Al₃Mg (Pm3̄m, cubic), constrained to the MgGa₃ lattice / SCAN (remark: doubtful) / mean Fermi velocity ⟨vF⟩: 13.29 10⁵ m/s